compound	symmetry	method	result
Y$_{2}$SbTe$_{4}$	Cmcm	optB86b-vdW	unit cell volume 810.3 Å³; number of formula units Z 4; volume per atom 28.94 Å³
YZrF$_{6}$	Fm$\bar{3}$m	PET-OMAD-S (machine-learned potential)	conventional cell volume 622.4 Å³; number of atoms in the cell 32